formula, space group, theory, remark, result
Ba₂SrS₃, Immm, r²SCAN, -, unit-cell volume 375.6 Å³; number of formula units Z 2
Ni₂CuIn, I4/mmm, r²SCAN, -, unit-cell volume 103.2 Å³; number of atoms in the cell 8
spinel Co₂MnS₄, -, r²SCAN, -, unit-cell volume (Z = 8) 896.0 Å³
MnPdPt₄, C2/m, PET-OMat-S (machine-learned potential), not the ground state, unit-cell volume 182.5 Å³; number of formula units Z 2
Pt₂TiO₆, P4₂/mnm, r²SCAN, -, unit-cell volume (18 atoms) 193.5 Å³
tellurobismuthite (Bi₂Te₃), -, r2SCAN+rVV10, -, "unit-cell volume (hexagonal axes, 15 atoms) 525.9 Å³; volume per atom 35.06 Å³"
Fe₂CoNi, I4̄m2, PBEsol, -, unit-cell volume (Z = 2) 86.53 Å³
Fe₆CO₂F₁₈, P3̄m1, r2SCAN+U+rVV10, -, unit-cell volume 358.6 Å³; number of atoms in the cell 27; volume per atom 13.28 Å³
Zr₈Si₃Ge, P422, PBEsol, -, unit-cell volume 228.0 Å³; number of formula units Z 1; volume per atom 19.00 Å³
LiCo₂MnO₄, P1̄, r2SCAN+U, -, unit-cell volume 74.72 Å³; number of formula units Z 1
Pd₂AuCu₂, C2/m, PET-OMat-S (machine-learned potential), -, unit-cell volume 145.3 Å³; number of formula units Z 2
AgIn, P-6m2, r²SCAN, -, unit-cell volume 41.15 Å³; number of formula units Z 1; volume per atom 20.58 Å³
ordered Ta₀.₄Nb₀.₆, I4/mmm, PBEsol, -, unit-cell volume (10 atoms) 175.9 Å³; volume per atom 17.59 Å³
Cu₂NbAs₂, P3̄m1, SG4, -, unit-cell volume 79.33 Å³; number of formula units Z 1; volume per atom 15.87 Å³
K4SeS5, Cm, PET-MAD-S 1.6 (machine-learned potential), -, unit-cell volume (20 atoms) 553.9 Å³
Ni2Pd6Ag, I4/mmm, r²SCAN, -, unit-cell volume 257.2 Å³; number of atoms in the cell 18; volume per atom 14.29 Å³
GeSi2, P3m1, GFN1-xTB (tight binding), -, unit-cell volume 136.4 Å³; number of atoms in the cell 6
Ti₂NbTa₂C₅, R3m, PBEsol, -, "unit-cell volume (hexagonal axes, Z = 3) 317.2 Å³"
Au₃Zn₈, C2/m, HISS, -, unit-cell volume (Z = 2) 330.9 Å³
Au₂SiSe₃, Cmc2₁, HSE06, doubtful: it relaxed to a cell whose proportions differ from the given one's by over 8%, unit-cell volume (Z = 4) 723.8 Å³
SrSnS₃, R3̄, r²SCAN, -, unit-cell volume (hexagonal axes) 780.2 Å³; number of formula units Z 6; volume per atom 26.01 Å³
cubic perovskite PbSnO3, Pm-3m, LDA, -, unit-cell volume (Z = 1) 65.80 Å³; volume per atom 13.16 Å³
PbO2, C2/m, PBEsol, -, unit-cell volume (18 atoms) 266.0 Å³
ZnGa₂SiO₆, Imma, r²SCAN, -, unit-cell volume (Z = 8) 802.4 Å³